formula, space group, method, result
ScAg5As, P4/mmm, r2SCAN meta-GGA, unit-cell volume (7 atoms) 135.0 Å³
Ta3Hg, Pm-3n, SCAN, unit-cell volume (8 atoms) 142.6 Å³
Pd4InGe, "Pnma, no. 62", r2SCAN meta-GGA, unit-cell volume (Z = 4) 385.4 Å³
ordered W0.5Mo0.5Cl2F, "Cm, no. 8", r²SCAN+rVV10, unit-cell volume (16 atoms) 321.9 Å³
YRu, "P63/mmc, no. 194", HSE06 hybrid DFT, unit-cell volume (Z = 2) 91.39 Å³
Sc2S3, "C2/c, no. 15", HISS+SOC, unit-cell volume (20 atoms) 423.6 Å³; volume per atom 21.18 Å³
W4B3, C2/m, DFT (PBEsol), unit-cell volume (Z = 2) 159.5 Å³
ThH2Br2, "R-3m, no. 166", optB86b-vdW, "unit-cell volume (hexagonal axes, 15 atoms) 291.8 Å³"
FeP4, C2221, PET-OMat-S (machine-learned potential), unit-cell volume (20 atoms) 283.0 Å³; volume per atom 14.15 Å³
Ni5SnSe2, "I4/mmm, no. 139", r²SCAN+rVV10, unit-cell volume (Z = 2) 243.4 Å³
27R-SiC, "R3m, no. 160", PET-MAD-S 1.6 (machine-learned potential), unit-cell volume (hexagonal axes) 559.2 Å³; number of atoms in the cell 54
villiaumite (NaF), -, revPBE, unit-cell volume 110.0 Å³; number of formula units Z 4